{"compound": "SrMo2O4(AsO4)2", "space_group": "P21/c", "system": "(010) surface", "method": "r2SCAN", "surface ionization energy [eV]": 8.0}